An O interstitial in CsAgO in I4/mmm (in the growth limit that most favours this defect) was studied in r²SCAN+rVV10 with HSE06 band edges (remark: further charges may be stable), where its midgap formation energy equals 1.48 eV.

Within HSE06, Cs4La3YS8 in R-3m is found to have a calculated band gap of 3.2 eV.

Within HSE06, a random alloy of Hg0.886Mg0.114Te in F-43m is found to have a calculated E_g (with SOC) of 0.03 eV and a calculated bandgap bowing coefficient b of 0.18 eV.

Within r2SCAN, Mg2HfPd3 in Cmmm is found to have a Hf 5d orbital occupancy per atom of 3.0, an occupied Hf 5d band centre relative to E_F of -3.07 eV, a Pd 4d orbital occupancy per atom of 9.4 and an occupied Pd 4d band centre relative to E_F of -3.64 eV.

Within Meep, on r²SCAN with the gap of HSE06, Sr4Zr3TiO12 in P4/mmm is found to have an efficiency of one zone of a flat lens at a wavelength of 532 nm of 29.7 %.

CrTiSnO6 in P4_2nm was studied in r²SCAN+U, where its mean Bader effective charge Q_B of Cr equals 2.13 e, its mean Bader effective charge Q_B of Ti equals 2.43 e, its mean Bader effective charge Q_B of Sn equals 2.61 e and its mean Bader effective charge Q_B of O equals -1.20 e.

FePd2Zn in P4/mmm was studied in r2SCAN, where its ε″ (interband, 3 eV) equals 14 and its ε″ (interband, 5 eV) equals 5.7.

Sr5InSi2 in I4/mcm was studied in r2SCAN, where its shortest Si–Si bond length equals 2.48 Å, its first-neighbor distance r(Sr–Si) equals 3.27 Å and its first-neighbor distance r(Sr–In) equals 3.58 Å.

MnFeCoSi in F-43m was studied in r2SCAN, where its colour parameter L* equals 73, its a* value equals 4, its b* value equals -8 and its metric chroma C*_ab equals 9.

Within PBEsol+DMFT, Ti2Nb2CrN5 in R-3m (R-3m-ordered, unlike-pair fraction 14%) is found to have a largest lasting magnetic moment of any d shell in the paramagnetic regime of 1.897 Bohr magnetons and a largest instantaneous d-electron local moment of 2.449 Bohr magnetons.

Within PBEsol, Hf7AlN2 in Fm-3m (lattice parameters set to Ti7AlN2 values) is found to have a density of electronic states g(E) within roughly 0.2 eV on either side of the Fermi level of 0.679 states/eV per atom, a G_VRH of 136.3 GPa, a Young's modulus (Voigt–Reuss–Hill average) of 362.1 GPa, an elastic stiffness c11 of 597.8 GPa, an elastic stiffness c12 of 229.2 GPa and an elastic stiffness c44 of 111.2 GPa.

Ge on As's site in As2Se3 in P-1 (site 2i at 0.06 0.13 0.16) was studied in r²SCAN+rVV10 with HSE06 band edges (remark: further charges may be stable), where its number of unpaired electrons in the 0 charge state equals 1 and its number of unpaired electrons in the -1 charge state equals 0.00.